Calculated properties

Crystal, Space group, Method, Result
full-Heusler Ni₂TiSn, -, r2SCAN+D3, unit cell volume (Z = 4) 219.5 Å³; volume per atom 13.72 Å³
P2O3, P-1, HSE06+D3, unit-cell volume (Z = 16) 1106 Å³; volume per atom 13.83 Å³
V-Sn compound V₇Sn, I4/mmm, MS1, conventional cell volume 227.6 Å³; number of atoms in the cell 16; volume per atom 14.23 Å³
Al-Ir compound Al₂Ir, C2/m, r2SCAN+SOC, volume of the conventional unit cell 173.6 Å³; number of atoms in the cell 12
niobium tungsten telluride (NbW₃Te₈), Pmm2, rev-vdW-DF2, unit cell volume 308.1 Å³; number of atoms in the cell 12; volume per atom 25.68 Å³
Sc6TeSe, Amm2, HSE, unit cell volume 359.5 Å³; number of formula units Z 2; volume per atom 22.47 Å³
magnesium zinc sulfide (Mg₂Zn₅S₇), R3m, PBEsol+D3(BJ), "volume of the unit cell (hexagonal axes, Z = 3) 839.6 Å³"
Fe-Co-Ga compound Fe₃Co₄Ga, P4/mmm, r²SCAN, unit cell volume 91.76 Å³; number of formula units Z 1
magnesium cadmium platinum oxide (MgCdPtO₄), Imma, r²SCAN, volume of the unit cell (28 atoms) 339.6 Å³
hafnium tin sulfide (Hf₄SnS₁₀), C2/m, HSE06+D3, unit-cell volume (30 atoms) 689.2 Å³
nickel indium antimonide (Ni₇InSb₂), I4/mmm, r²SCAN, volume of the conventional unit cell (Z = 2) 288.2 Å³; volume per atom 14.41 Å³
Zn-Ti-Ta compound ZnTiTa, P4/nmm, MACE-MPA-0 (machine-learned potential), volume of the conventional unit cell (Z = 2) 100.3 Å³; volume per atom 16.72 Å³
zinc thallium arsenide (ZnTlAs), P6₃/mmc, r2SCAN+rVV10, cell volume V 147.5 Å³; number of formula units Z 2; volume per atom 24.59 Å³
WC-type tantalum nitride, -, SevenNet-l3i5 (machine-learned potential), unit cell volume 21.92 Å³; number of formula units Z 1
C9H19O4PSi, P21, r2SCAN+rVV10, unit cell volume 628.3 Å³; number of atoms in the cell 68
titanium manganese gallium silicide (Ti₃Mn₃GaSi₂), P-62m, GGA-PBEsol, unit cell volume (9 atoms) 117.4 Å³; volume per atom 13.04 Å³
titanium dioxide (TiO₂), P3₁21, SevenNet-l3i5+D3(BJ) (machine-learned potential), volume of the conventional unit cell 152.8 Å³; number of atoms in the cell 9
C6H21BN3P, Cc, HSE06+D3(BJ), unit-cell volume (128 atoms) 1032 Å³; volume per atom 8.060 Å³
Ba₂AlGeP, P2₁/m, SG4, volume of the conventional unit cell (10 atoms) 313.7 Å³
Y-Sn compound YSn₂, P6/mmm, SCAN, conventional cell volume 79.75 Å³; number of atoms in the cell 3
beryllium copper phosphide (BeCuP), F-43m, PBEsol+D3(BJ), unit cell volume 144.5 Å³; number of atoms in the cell 12
ordered PbZr₀.₅Hf₀.₅O₃, R3m, RPBE, "volume of the conventional unit cell (hexagonal axes, 30 atoms) 457.0 Å³; volume per atom 15.23 Å³"
hafnium titanium nitride (HfTiN), Pmn2₁, GGA-PBEsol, unit-cell volume 81.30 Å³; number of formula units Z 2; volume per atom 13.55 Å³
copper indium tin oxide (CuInSnO₄), Pmc2₁, r²SCAN, unit cell volume 168.1 Å³; number of atoms in the cell 14; volume per atom 12.01 Å³
Ba₂TeSe₂S, P1, mBEEF, unit cell volume 212.9 Å³; number of formula units Z 1; volume per atom 35.49 Å³
SrLa₂Se₂F₄, I4/mmm, OFR2, conventional cell volume 334.9 Å³; number of atoms in the cell 18
Na2CO3, P63/mmc, r2SCAN+rVV10, unit-cell volume (12 atoms) 141.7 Å³
strontium manganese palladium arsenide (SrMnPdAs₂), P4/mmm, r²SCAN, cell volume V (20 atoms) 426.0 Å³; volume per atom 21.30 Å³
LiCO₃, R-3c, MS2, cell volume V (hexagonal axes) 284.5 Å³; number of atoms in the cell 30
SnPt₃S₄Se₄, P2/m, rVV10, unit-cell volume (12 atoms) 259.8 Å³
lanthanum aluminum carbide (La₃AlC), Pm-3m, GGA-PBEsol, volume of the unit cell (Z = 1) 137.5 Å³; volume per atom 27.50 Å³
ordered CdSiSb₀.₅P₀.₅As, C2, GGA-PBEsol, unit-cell volume (16 atoms) 390.1 Å³